DFT results

Al2PSb (I-42d) / QSGW with the vertex / QP energy gap at the vertex-corrected QSGW level: 2.15 eV / minimum direct band gap from QSGW with vertex corrections: 2.15 eV